crystal	symmetry	case	functional	remark	DFT-r2SCAN energy of side-by-side H<sub>2</sub>S dissociation products [eV]
lanthanum platinum aluminum silicide (La<sub>2</sub>Pt<sub>4</sub>AlSi<sub>3</sub>)	P-4m2, #115	(100) surface plane	r2SCAN meta-GGA	on the LaPt2AlSi side of (100), S next to Al and La, H to Pt and Si	-2.59